1. Ba2FeNbO6 (P4/mmm, No. 123): PBEsol (remark: not the ground state) magnetic moment 3.91 μB per formula unit
2. KAuSb (P6_3/mmc, No. 194): r2SCAN magnetic moment 0.27 μB per formula unit
3. LaYCu4 (Immm): r2SCAN magnetic moment 0.00 μB per formula unit
4. Sr2RuNbO6 (P4/mmm, No. 123): PBE magnetic moment 1.18 μB per formula unit
5. MnNb31N32 (Pm-3m, No. 221): r2SCAN magnetic moment 0.00 μB per formula unit
6. Cr3MnTe4 (P2/m, No. 10): r2SCAN (remark: another spin order may be lower) magnetic moment 15.83 μB per formula unit
7. cubic LaFeO3 (Pm-3m, No. 221): HSE06 (remark: another spin order may be lower) magnetic moment 5.00 μB per formula unit
8. TiNi4Pt5 (P4/mmm, No. 123): mBEEF (remark: doubtful; another spin order may be lower) magnetic moment 5.28 μB per formula unit
9. Ho5Mg3P5S2 (P3m1, No. 156): PBEsol (remark: 4f moments left out) magnetic moment 0.00 μB per formula unit
10. Cr2OsSi (F-43m): r2SCAN magnetic moment 0.00 μB per formula unit
11. Sr16Ti15PoO48 (R-3, No. 148): HSE06 magnetic moment 0.00 μB per formula unit
12. Tl2Pd3Se4 (Fmmm): r2SCAN magnetic moment 0.00 μB per formula unit
13. Mn2FeNbO6 (R3, No. 146): r2SCAN magnetic moment 0.00 μB per formula unit
14. CuAlSeS (Cc, No. 9): HSE06 magnetic moment 0.00 μB per formula unit
15. FeAuB (Cmcm, No. 63): r2SCAN magnetic moment 0.00 μB per formula unit
16. Cs2SiTe3 (C2/m, No. 12): r2SCAN+rVV10 magnetic moment 0.00 μB per formula unit
17. InGaSe3S2 (Cc, No. 9): r2SCAN magnetic moment 0.00 μB per formula unit
18. cubic V3Si: r2SCAN (remark: the magnetic order is undecided) magnetic moment 0.75 μB per formula unit
19. CuAl2-type Zr2Ni: r2SCAN+rVV10 magnetic moment 0.00 μB per formula unit
20. Mn2IrPtAlSi (P21/m): r2SCAN magnetic moment 7.9 μB per formula unit
21. CeRh2Sn2 (P4/nmm): r2SCAN (remark: other calculations of this phase find no net moment) magnetic moment 0.96 μB per formula unit
22. Y16RhSi31 (Fmm2, No. 42): r2SCAN magnetic moment 0.00 μB per formula unit
23. NaF (I4_1md, No. 109): r2SCAN+rVV10 magnetic moment 0.00 μB per formula unit
24. CoAl3O6 (R3, No. 146): r2SCAN magnetic moment 0.00 μB per formula unit